Compound  Symmetry  System  Functional  Result
HgAg2SiTe4  Pmn2_1  -  HSE06  calculated direct band gap 0.771 eV
magnesium gallium telluride MgGa2Te4  R-3m  -  derived from HSE06, and from the study of doping limits (r2SCAN+rVV10, against HSE06's band edges)  energy difference between the n-type and p-type doping limits 0.63 eV
magnesium aluminum oxide Mg3Al14O24  Cm  Si_{Al}, site 2a: 0.67 0 0.67  r2SCAN with HSE06 band edges  number of unpaired electrons in the +1 charge state 0.00; number of unpaired electrons in the 0 charge state 1; number of unpaired electrons in the -1 charge state 0.00
titanium niobium nitride Ti3NbN4  P6_3/mmc  spin-orbit: if heavy  r2SCAN with the coupling to phonons  electronic heat capacity coefficient calculated with r2SCAN, after any correction for spin-orbit interaction 17.61 mJ/(mol K²)